DFT results

| Crystal | Space group | Functional | E_above_hull [meV atom⁻¹] | Atomization energy per atom [eV/atom] | DOS at the Fermi level [per eV per atom] | Band value of the electronic specific heat coefficient [mJ/(mol K²)] | Mass density [g/cc] | Formation energy E_f calculated with spin–orbit coupling (SOC) [eV/atom] |
|---|---|---|---|---|---|---|---|---|
| tetragonal SeSnY | I4/mmm | r2SCAN+rVV10 | 40 | 4.92 | 0.38 | 2.70 | 6.32 | -1.412 |